crystal; space group; functional; result
AgInI₄; P2/m, no. 10; PBE+D3; "cell volume 217.1 Å³; number of atoms in the cell 6"
YAuAgAl; Imm2, no. 44; HSE06 hybrid DFT; "cell volume 157.3 Å³; number of atoms in the cell 8"
FePt₆Zn₅; Immm, no. 71; r2SCAN meta-GGA; "cell volume 339.6 Å³; number of atoms in the cell 24"
ScBiSeTe₂; R3̄m, no. 166; r2SCAN+D3(BJ); "cell volume (hexagonal axes) 909.0 Å³; number of formula units Z 6"
V₂Ni₄Al₃Ga₃; I4/mmm, no. 139; DFT (PBEsol); "cell volume 297.8 Å³; number of formula units Z 2"
CaRhSb; Pnma; r2SCAN meta-GGA; cell volume (12 atoms) 260.3 Å³
CaMg4Fe3P16O48; P-1; r2SCAN+U; "cell volume (72 atoms) 883.4 Å³; volume per atom 12.27 Å³"
Na2CaBe2F8; R-3m; HSE06 hybrid DFT; "cell volume (hexagonal axes) 437.0 Å³; number of atoms in the cell 39"
dolomite CaMgC2O6; R-3; DFT (PBEsol); cell volume (hexagonal axes, 30 atoms) 318.7 Å³
LiHfSe₂; P3̄m1, no. 164; r2SCAN meta-GGA; cell volume (4 atoms) 79.20 Å³
anti-CdI2-type tungsten hemicarbide; -; MACE-MPA-0 (machine-learned potential); "cell volume 37.89 Å³; number of atoms in the cell 3"
Ti4MnIr; P4/mmm; DFT (PBEsol); "cell volume 86.55 Å³; number of atoms in the cell 6; volume per atom 14.42 Å³"
C24H22Br6N4O2Pt; P-1; r2SCAN+rVV10; cell volume (59 atoms) 675.5 Å³
Sc₃GaO; Pm3̄m, no. 221; DFT (PBEsol); "cell volume 79.59 Å³; number of formula units Z 1"
orthorhombic-I hafnium(IV) oxide; Pbca, no. 61; MS-PBEl; cell volume (24 atoms) 264.8 Å³
cadmium carbodiimide; R3̄m, no. 166; DFT-LDA; "cell volume (hexagonal axes) 151.1 Å³; number of formula units Z 3"